First-principles data

LiSi2N3 (Cmc21), Si on Li's site | r2SCAN with HSE06 band edges | number of unpaired spins in charge state +3: 0.00 | number of unpaired spins in charge state +2: 1 | number of unpaired spins in charge state +1: 0.00 | number of unpaired spins in charge state 0: 1 | number of unpaired spins in charge state -1: 0.00 | number of unpaired spins in charge state -2: 1
RhTeY (F-43m, cubic) | r2SCAN | C11: 178 GPa | C12: 69.9 GPa | C44: 45.8 GPa
F3Y (P-3c1, trigonal), missing F atom, Wyckoff position 12g (0.07, 0.37, 0.92) | HSE06 (remark: further charges may be stable) | charge-state transition level (+/0) referenced to the VBM: 7.97 eV | charge-state transition level (+/0) under the CBM: 2.05 eV | charge-state transition level (0/−) referenced to the VBM: 7.98 eV | charge-state transition level (0/−) under the CBM: 2.04 eV
Rb2NaPu3O12 (R-3m) | r2SCAN+U | dNN(Pu–O): 1.80 Å | dNN(Na–O): 2.36 Å | dNN(Rb–O): 3.17 Å
V6RuGe (Pm-3) | r2SCAN | plasma frequency ωp: 3.09 eV | rms electron group velocity at EF: 2.51 ×10⁵ m/s | ρ0 × λ: 14.6 ×10⁻¹⁶ Ω m²
BiCuOSe (P4/nmm, tetragonal), Bi on the Cu site, growth conditions most conducive to defect formation | r2SCAN with HSE06 band edges (remark: further charges may be stable) | formation energy at the VBM for charge state +2: 1.07 eV | formation energy at the VBM for charge state +1: 2.20 eV | formation energy at the VBM for charge state 0: 3.33 eV
Al2Te6Zn3(02-21) slab (R3, rhombohedral) | r2SCAN | surface energy: 0.41 J m⁻²
apatite-type ClO12Sr5V3 | r2SCAN | phonon free energy at 50 K: 62 meV/atom | phonon free energy at 100 K: 59 meV/atom | phonon free energy at 200 K: 46 meV/atom | phonon free energy at 298 K: 25 meV/atom | phonon free energy at 600 K: -77 meV/atom | phonon free energy at 1000 K: -267 meV/atom
Nd3O7Ta (C2221, orthorhombic) | r2SCAN | ε_inf: 4.34 | refractive index (RI): 2.08 | Δn: 0.037 | normal-incidence reflectance below the band gap: 0.123 | αe: 20.3 Å³ per formula unit
PbZrO4 (I41/a) | diffusion Monte Carlo on cohesion (with LDA's fixed nodes) | DMC cohesive energy: 5.73 eV/atom
P21/m MoTe2(001) on Pna21 ZnGeN2(100) | r2SCAN+rVV10 with HSE06 band edges (remark: this method failed a lab check: a barrier's change between two metals on one substrate) | Schottky barrier height for electrons: 1.57 eV | Schottky barrier height for holes: 1.69 eV
AgInGeTe4 (I-4), Te vacancy, in the growth that favours it most | r2SCAN+rVV10 with HSE06 band edges | formation energy (EF = Eg/2): 1.57 eV